r2SCAN-L run on BaSbH (space group #160) finished: volume of the unit cell (hexagonal axes, Z = 3) = 273.0 Å³, volume per atom = 30.33 Å³
PBE run on ordered CoGe0.625Si0.375 (space group #146) finished: volume of the unit cell (hexagonal axes) = 570.9 Å³, number of atoms in the cell = 48, volume per atom = 11.89 Å³